Calculated properties

## orthoferrite SmFeO3 (Pnma, #62), structure optimized with r2SCAN+U
HISS results
remark: 4f levels left out
computed minimum direct band gap: 4.60 eV
measured: optical gap 2.06 eV